DFT results

Crystal & Symmetry & Functional & Result \\
\hline
CsMgSbBr$_{6}$ & P312 & HSE06 & unit-cell volume (Z = 1) 363.0 Å³; volume per atom 40.33 Å³ \\
Eu$_{3}$Pd$_{13}$B$_{2}$ & P6/mmm & PBE+U & unit cell volume 317.7 Å³; number of atoms in the cell 18 \\
IrNiAs & P4/nmm & PBE & volume of the unit cell 82.84 Å³; number of formula units Z 2 \\
Ti$_{2}$Rh & I4/mmm & PBEsol & volume of the unit cell 89.11 Å³; number of atoms in the cell 6 \\